Calculated properties

Q: What does DFT-r2SCAN give for PdAlTe₄ (#12)?
A: The shortest distance from Te to its first shell of neighbours is 2.696 Å and the longest distance from Te to its first shell of neighbours is 2.779 Å.